Computed values

Ge3Se2I2 in C2/m / r²SCAN+rVV10 / hole mass (along b): 0.090 m_e / hole mass (at 7° from [101]): 0.35 m_e / hole mass (at 23° from [10−1]): 0.98 m_e